Simulation summary

junction between CdS$_{0.4375}$Se$_{0.3125}$Te$_{0.25}$ and GaSb, coherently strained to (110)-oriented GaSb / HSE06+SOC / valence band lineup (first layer measured from the second layer): -1.326 eV / calculated bandgap of the first layer: 1.352 eV / calculated bandgap of the second layer: 0.593 eV
junction between AgNbO$_3$ and YInO$_3$, coherently strained to (001)-oriented YInO$_3$ / a dielectric-dependent hybrid+SOC / valence band lineup (first layer measured from the second layer): 0.687 eV / calculated bandgap of the first layer: 2.229 eV / calculated bandgap of the second layer: 4.797 eV
junction between β-Al$_{0.75}$In$_{0.25}$GaO$_3$ and β-(Al$_{0.375}$Ga$_{0.625}$)$_2$O$_3$, coherently strained to ($\bar{2}$01)-oriented β-Al$_{0.75}$In$_{0.25}$GaO$_3$ / a dielectric-dependent hybrid+SOC (remark: this method failed a lab check: barrier for holes) / valence band lineup (first layer measured from the second layer): 0.157 eV
junction between K$_{0.5}$Ag$_{0.5}$NbO$_3$ and SrTiO$_3$, coherently strained to (001)-oriented SrTiO$_3$ / a dielectric-dependent hybrid+SOC / valence band lineup (first layer measured from the second layer): 0.256 eV / calculated bandgap of the first layer: 2.588 eV / calculated bandgap of the second layer: 3.447 eV
junction between SrSnO$_3$ and PbSnO$_3$, coherently strained to (001)-oriented PbSnO$_3$ / a dielectric-dependent hybrid+SOC / valence band lineup (first layer measured from the second layer): -1.20 eV / calculated bandgap of the first layer: 4.18 eV / calculated bandgap of the second layer: 3.00 eV
junction between ZnSeTe (Te content 37.5%) and InP, coherently strained to (110)-oriented InP / HSE06+SOC / valence band lineup (first layer measured from the second layer): 0.043 eV / calculated bandgap of the first layer: 1.740 eV / calculated bandgap of the second layer: 1.384 eV
junction between β-Al$_{0.25}$In$_{0.5}$Ga$_{1.25}$O$_3$ and β-(Al$_{0.625}$Ga$_{0.375}$)$_2$O$_3$, coherently strained to (010)-oriented β-Ga$_2$O$_3$ / a dielectric-dependent hybrid+SOC (remark: this method failed a lab check: barrier for holes) / valence band lineup (first layer measured from the second layer): 0.212 eV
junction between CdMgS (Cd content 31.25%) and Ge, coherently strained to (110)-oriented Ge / HSE06+SOC / valence band lineup (first layer measured from the second layer): -2.691 eV / calculated bandgap of the first layer: 3.523 eV / calculated bandgap of the second layer: 0.716 eV